First-principles data

ZnRh12B6 (Im-3) was studied in r2SCAN meta-GGA, where its nearest-neighbour B–B distance equals 1.82 Å, its nearest-neighbour Rh–B distance equals 2.08 Å and its nearest-neighbour Rh–Zn distance equals 2.71 Å.

K4CdNp3O12 (Im-3m) was studied in r2SCAN meta-GGA, where its nearest-neighbour Np–O distance equals 1.94 Å, its nearest-neighbour Cd–O distance equals 2.31 Å and its nearest-neighbour K–O distance equals 3.01 Å.

Within r2SCAN meta-GGA, HfRuGa (P-62m, No. 189) is found to have a nearest-neighbour Ru–Ga distance of 2.48 Å and a nearest-neighbour Hf–Ga distance of 2.73 Å.

Within r2SCAN meta-GGA, YPdPtAl (P-6m2, No. 187) is found to have a nearest-neighbour Pt–Al distance of 2.58 Å, a nearest-neighbour Pd–Al distance of 2.63 Å, a nearest-neighbour Y–Pd distance of 2.94 Å and a nearest-neighbour Y–Pt distance of 2.98 Å.

CuAlSnSe4 (Imma) was studied in r2SCAN meta-GGA, where its nearest-neighbour Cu–Se distance equals 2.43 Å, its nearest-neighbour Al–Se distance equals 2.59 Å and its nearest-neighbour Sn–Se distance equals 2.69 Å.

V<sub>6</sub>SnSi (Pm-3, No. 200) was studied in r2SCAN meta-GGA, where its nearest-neighbour V–V distance equals 2.24 Å, its nearest-neighbour V–Si distance equals 2.65 Å and its nearest-neighbour V–Sn distance equals 2.73 Å.

Na<sub>2</sub>CrO<sub>4</sub>·4H<sub>2</sub>O (P2<sub>1</sub>/c, No. 14) was studied in r2SCAN meta-GGA, where its nearest-neighbour O–H distance equals 0.97 Å, its nearest-neighbour Cr–O distance equals 1.63 Å and its nearest-neighbour Na–O distance equals 2.31 Å.

monoclinic KYbW<sub>2</sub>O<sub>8</sub> was studied in r2SCAN meta-GGA, where its nearest-neighbour W–O distance equals 1.79 Å, its nearest-neighbour Yb–O distance equals 2.23 Å and its nearest-neighbour K–O distance equals 2.77 Å.

Within r2SCAN meta-GGA, ZrPd7 (I4/mmm) is found to have a nearest-neighbour Pd–Pd distance of 2.79 Å and a nearest-neighbour Zr–Pd distance of 2.79 Å.

LaMgCu<sub>2</sub>Si<sub>2</sub> (P-3m1, No. 164) was studied in r2SCAN meta-GGA, where its nearest-neighbour Cu–Si distance equals 2.41 Å, its nearest-neighbour Mg–Cu distance equals 2.69 Å and its nearest-neighbour La–Si distance equals 3.14 Å.

Sc<sub>8</sub>GeAs<sub>3</sub>Te<sub>4</sub> (R-3m, No. 166) was studied in r2SCAN meta-GGA, where its nearest-neighbour Sc–Ge distance equals 2.70 Å, its nearest-neighbour Sc–As distance equals 2.71 Å and its nearest-neighbour Sc–Te distance equals 2.98 Å.

AgCd2AlSe4 (I-42m) was studied in r2SCAN+rVV10, where its nearest-neighbour Al–Se distance equals 2.39 Å, its nearest-neighbour Cd–Se distance equals 2.64 Å and its nearest-neighbour Ag–Se distance equals 2.66 Å.

Within r2SCAN+rVV10, C<sub>14</sub>H<sub>11</sub>LiO<sub>4</sub> (P-1, No. 2) is found to have a nearest-neighbour H–O distance of 1.01 Å, a nearest-neighbour H–C distance of 1.08 Å, a nearest-neighbour C–O distance of 1.23 Å, a nearest-neighbour C–C distance of 1.38 Å and a nearest-neighbour Li–O distance of 1.90 Å.

BiTaO<sub>4</sub> (Pnc2, No. 30) was studied in r2SCAN meta-GGA, where its nearest-neighbour Ta–O distance equals 1.90 Å and its nearest-neighbour Bi–O distance equals 2.23 Å.

Within r2SCAN meta-GGA, SrBePaN<sub>3</sub> (P2<sub>1</sub>/m, No. 11) is found to have a nearest-neighbour Be–N distance of 1.66 Å, a nearest-neighbour Pa–N distance of 2.26 Å and a nearest-neighbour Sr–N distance of 2.68 Å.

La5Ir19P12 (P-62m) was studied in r2SCAN meta-GGA, where its nearest-neighbour Ir–P distance equals 2.24 Å and its nearest-neighbour La–P distance equals 3.02 Å.